First-principles data

crystal, symmetry, method, result
Ga3In2N5, R-3m, r2SCAN meta-GGA, "volume of the unit cell (hexagonal axes, 30 atoms) 319.8 Å³; volume per atom 10.66 Å³"
NbAg4, I4/m, HSE06 hybrid DFT, volume of the conventional unit cell 174.0 Å³; number of formula units Z 2